Simulation summary

- orthorhombic LiSbO3 (Pnna, no. 52): r2SCAN+rVV10, averaged at 300 K average effective mass of holes 2.53 m0